{"compound": "Co13Pd2", "space_group": "P-1", "method": "r2SCAN, harmonic", "ratio of the frequencies just above and just below the lowest phonon gap in r2SCAN (1 for a gapless spectrum)": 1, "zero-point vibrational energy (ZPVE) from the r2SCAN meta-GGA [meV per atom]": 35.4, "vibrational entropy S_vib at 298 K (r2SCAN) [J/(mol K)]": 444}
{"compound": "B0.8H0.2 glass (1.748 g/cm3)", "method": "r2SCAN+rVV10", "remark": "a learned potential made the glass; the alloy has partly unmixed", "vibrational entropy (300 K) [k_B per atom]": 0.809, "ZPVE [meV per atom]": 148}
{"compound": "La2Y3Co", "space_group": "P-1", "method": "DFT (r2SCAN)", "formation energy relative to the convex hull [meV per atom]": 77, "cohesion energy [eV atom⁻¹]": 4.12, "electronic density of states at the Fermi level N(EF) [per eV per atom]": 0.92, "bare electronic specific heat coefficient γ [mJ/(mol K²)]": 12.96, "mass per unit volume [g/cm³]": 5.43}
{"compound": "ordered In0.5Al0.5P0.5As0.5", "space_group": "P-4m2", "method": "DFT (r2SCAN)", "lowest optical-branch frequency at the BZ center (negative for an imaginary mode) [cm^-1]": 58.52, "αV/3 (300 K) [ppm/°C]": 4.617, "macroscopic Grüneisen parameter at 300 K": 0.658, "isobaric heat capacity at 300 K [J/(mol K)]": 44.68, "entropy at 298.15 K [J/(mol K)]": 58.18}
{"compound": "Tl2PdCl6", "space_group": "Fm-3m", "method": "r2SCAN+rVV10", "vibrational contribution to the entropy at 50 K [J/(mol K)]": 81.9, "vibrational contribution to the entropy at 100 K [J/(mol K)]": 170.1, "vibrational contribution to the entropy at 200 K [J/(mol K)]": 293.4, "vibrational contribution to the entropy at 298 K [J/(mol K)]": 375.3, "vibrational contribution to the entropy at 600 K [J/(mol K)]": 527.4, "vibrational contribution to the entropy at 1000 K [J/(mol K)]": 640.8}
{"compound": "TiPd12Sn3", "space_group": "P4/mmm", "method": "DFT (r2SCAN)", "formation energy relative to the convex hull [meV per atom]": 0.0, "cohesion energy [eV atom⁻¹]": 4.52, "electronic density of states at the Fermi level N(EF) [per eV per atom]": 0.23, "bare electronic specific heat coefficient γ [mJ/(mol K²)]": 8.8, "mass per unit volume [g/cm³]": 11.11, "formation energy with SOC [eV atom⁻¹]": -0.537}
{"compound": "gallium(III) selenite (Ga2(SeO3)3)", "space_group": "P63/m", "method": "DFT (r2SCAN)", "Cv(50 K) [J/(mol K)]": 43, "Cv(100 K) [J/(mol K)]": 108, "Cv(200 K) [J/(mol K)]": 202, "Cv(298 K) [J/(mol K)]": 258, "Cv(600 K) [J/(mol K)]": 319, "Cv(1000 K) [J/(mol K)]": 337}
{"compound": "La2NpHfN4", "space_group": "P2/m", "method": "DFT (r2SCAN)", "formation energy relative to the convex hull [meV per atom]": 7, "cohesion energy [eV atom⁻¹]": 6.38, "electronic density of states at the Fermi level N(EF) [per eV per atom]": 0.39, "bare electronic specific heat coefficient γ [mJ/(mol K²)]": 7.44, "mass per unit volume [g/cm³]": 10.12, "formation energy with SOC [eV atom⁻¹]": -1.669}
{"compound": "Ti8Ta", "space_group": "I4/mmm", "method": "PBEsol+DMFT", "linear specific heat coefficient γ [mJ/(mol K²)]": 42.939}
{"compound": "Sc3CoIr2Sn3", "space_group": "P-62m", "method": "DFT (r2SCAN)", "formation energy relative to the convex hull [meV per atom]": 0.0, "cohesion energy [eV atom⁻¹]": 5.30, "electronic density of states at the Fermi level N(EF) [per eV per atom]": 0.33, "bare electronic specific heat coefficient γ [mJ/(mol K²)]": 7.02, "mass per unit volume [g/cm³]": 9.55, "formation energy with SOC [eV atom⁻¹]": -0.753}
{"compound": "SnB2O3F2", "space_group": "P31m", "method": "r2SCAN+rVV10", "vibrational contribution to the entropy at 50 K [J/(mol K)]": 8.8, "vibrational contribution to the entropy at 100 K [J/(mol K)]": 31.2, "vibrational contribution to the entropy at 200 K [J/(mol K)]": 77.6, "vibrational contribution to the entropy at 298 K [J/(mol K)]": 119.2, "vibrational contribution to the entropy at 600 K [J/(mol K)]": 221.6, "vibrational contribution to the entropy at 1000 K [J/(mol K)]": 312.8}
{"compound": "Ba4Al3Ge5", "space_group": "P-6m2", "method": "DFT (r2SCAN)", "formation energy relative to the convex hull [meV per atom]": 34, "cohesion energy [eV atom⁻¹]": 3.76, "electronic density of states at the Fermi level N(EF) [per eV per atom]": 0.41, "bare electronic specific heat coefficient γ [mJ/(mol K²)]": 11.6, "mass per unit volume [g/cm³]": 4.85}
{"compound": "La4Ni2In5", "space_group": "P2/m", "method": "DFT (r2SCAN)", "formation energy relative to the convex hull [meV per atom]": 110, "cohesion energy [eV atom⁻¹]": 3.86, "electronic density of states at the Fermi level N(EF) [per eV per atom]": 0.72, "bare electronic specific heat coefficient γ [mJ/(mol K²)]": 18.8, "mass per unit volume [g/cm³]": 7.12}
{"compound": "LaMgPtAl", "space_group": "Amm2", "method": "DFT (r2SCAN)", "formation energy relative to the convex hull [meV per atom]": 18, "cohesion energy [eV atom⁻¹]": 4.60, "electronic density of states at the Fermi level N(EF) [per eV per atom]": 0.52, "bare electronic specific heat coefficient γ [mJ/(mol K²)]": 4.96, "mass per unit volume [g/cm³]": 7.28, "formation energy with SOC [eV atom⁻¹]": -0.861}
{"compound": "Zr6InAl", "space_group": "Pm-3", "method": "DFT (r2SCAN)", "formation energy relative to the convex hull [meV per atom]": 37, "cohesion energy [eV atom⁻¹]": 5.28, "electronic density of states at the Fermi level N(EF) [per eV per atom]": 1.13, "bare electronic specific heat coefficient γ [mJ/(mol K²)]": 21.28, "mass per unit volume [g/cm³]": 6.54}
{"compound": "Ti4CN", "space_group": "I-4m2", "method": "PBEsol+DMFT", "linear specific heat coefficient γ [mJ/(mol K²)]": 8.484}
{"compound": "Ba2Ag5Zn5", "space_group": "Amm2", "method": "DFT (r2SCAN)", "formation energy relative to the convex hull [meV per atom]": 5, "cohesion energy [eV atom⁻¹]": 2.37, "electronic density of states at the Fermi level N(EF) [per eV per atom]": 0.48, "bare electronic specific heat coefficient γ [mJ/(mol K²)]": 13.6, "mass per unit volume [g/cm³]": 7.35}
{"compound": "ordered Pd3Ga0.75Al0.25", "space_group": "P4/mmm", "method": "DFT (r2SCAN)", "formation energy relative to the convex hull [meV per atom]": 60, "cohesion energy [eV atom⁻¹]": 4.32, "electronic density of states at the Fermi level N(EF) [per eV per atom]": 0.79, "bare electronic specific heat coefficient γ [mJ/(mol K²)]": 7.48, "mass per unit volume [g/cm³]": 10.74}
{"compound": "CaAlO(BO3)", "space_group": "Ccc2", "method": "r2SCAN, harmonic, at constant volume", "harmonic heat capacity at 298 K by r2SCAN [J/(mol K)]": 111.3}
{"compound": "Mn3Pt", "space_group": "Pmmn", "method": "DFT (r2SCAN)", "formation energy relative to the convex hull [meV per atom]": 0.0, "cohesion energy [eV atom⁻¹]": 4.33, "electronic density of states at the Fermi level N(EF) [per eV per atom]": 0.31, "bare electronic specific heat coefficient γ [mJ/(mol K²)]": 2.88, "mass per unit volume [g/cm³]": 10.24, "formation energy with SOC [eV atom⁻¹]": -0.483}
{"compound": "ordered ZrHf0.75Ti0.25Ge", "space_group": "I-42m", "system": "in the Zr4TiNb3Ge4 lattice", "method": "PBEsol+DMFT", "linear specific heat coefficient γ [mJ/(mol K²)]": 4.836}
{"compound": "YZnAl", "space_group": "C2/m", "method": "DFT (r2SCAN)", "formation energy relative to the convex hull [meV per atom]": 2, "cohesion energy [eV atom⁻¹]": 3.58, "electronic density of states at the Fermi level N(EF) [per eV per atom]": 0.45, "bare electronic specific heat coefficient γ [mJ/(mol K²)]": 3.15, "mass per unit volume [g/cm³]": 4.91}
{"compound": "Ba2CrSbO6", "space_group": "Fm-3m", "method": "r2SCAN+U", "vibrational contribution to the entropy at 50 K [J/(mol K)]": 11, "vibrational contribution to the entropy at 100 K [J/(mol K)]": 51, "vibrational contribution to the entropy at 200 K [J/(mol K)]": 140, "vibrational contribution to the entropy at 298 K [J/(mol K)]": 214, "vibrational contribution to the entropy at 600 K [J/(mol K)]": 369, "vibrational contribution to the entropy at 1000 K [J/(mol K)]": 492}
{"compound": "Sr3Cu2FeO9", "space_group": "P-3m1", "method": "DFT (r2SCAN)", "formation energy relative to the convex hull [meV per atom]": 73, "cohesion energy [eV atom⁻¹]": 4.69, "electronic density of states at the Fermi level N(EF) [per eV per atom]": 0.44, "bare electronic specific heat coefficient γ [mJ/(mol K²)]": 15.6, "mass per unit volume [g/cm³]": 5.80}